Simulation summary

Calculations on SrPd2SnAs (space group P4/nmm) with r2SCAN meta-GGA yield an energy above hull (E_hull) of 70 meV/atom, a cohesive energy of 4.01 eV/atom, a total DOS at the Fermi energy of 0.47 per eV per atom, an unrenormalized Sommerfeld coefficient γ_0 of 5.55 mJ/(mol K²), a density ρ of 7.49 g/cc and a spin-orbit-corrected formation energy per atom of -0.777 eV/atom.